compound  symmetry  case  functional  remark  result
Rh2Ca2As  Fdd2  -  DFT (r2SCAN)  -  computed energy gap 0.0 eV
La2Zr2O5S2  I4/mmm  -  DFT (r2SCAN)  -  average LO phonon energy 64 meV
scandium tantalate (ScTaO4)  Pnc2  native Ta interstitial  r2SCAN with HSE06 band edges  -  number of unpaired electrons (q = +5) 0.00; number of unpaired electrons (q = +4) 1; number of unpaired electrons (q = +3) 0.00; number of unpaired electrons (q = +2) 1; number of unpaired electrons (q = +1) 2; number of unpaired electrons (q = 0) 1
PbInPuBr6  P-31c  -  r2SCAN+U  -  main component Vzz of the EFG tensor at Br -12.5 ×10²¹ V/m²; Br-site field-gradient asymmetry parameter 0.22; magnitude of e²qQ/h at the Br site 93.2 MHz; highest ν_NQR(Br) 47.0 MHz
Y2Pt4InSi3  P-4m2  -  DFT (r2SCAN)  -  average volume of yttrium atoms by Bader partitioning 15.1 Å³; average volume of platinum atoms by Bader partitioning 24.0 Å³; average volume of indium atoms by Bader partitioning 16.6 Å³; average volume of silicon atoms by Bader partitioning 13.0 Å³
BiGa2As  P-4m2  -  r2SCAN+rVV10  -  CIELAB lightness L* 69; a* (CIELAB colour) 0.00; colour coordinate b* 0.00; C* value in CIELAB color space 0.00
AlScTeO6  P-31c  Te vacancy  DD-RSH-CAM  further charges may be stable  (2-/4-) thermodynamic transition level above the valence band edge 4.36 eV; (2-/4-) thermodynamic transition level below the conduction band edge 2.79 eV; (4-/5-) thermodynamic transition level above the valence band edge 4.74 eV; (4-/5-) thermodynamic transition level below the conduction band edge 2.41 eV; (5-/6-) thermodynamic transition level above the valence band edge 5.11 eV; (5-/6-) thermodynamic transition level below the conduction band edge 2.04 eV
SrLiBrCl2  P21/m  -  r2SCAN+rVV10  -  energy separation ΔE to the next valence band 0.01 eV